Simulation summary

TlTaOBr2Cl2 in C2, neutral Ta-site vacancy, Ta-rich limit
functional: r2SCAN+rVV10
remark: ends as another defect, in which one Tl atom has moved into the empty site
change in total magnetic moment: 1 μB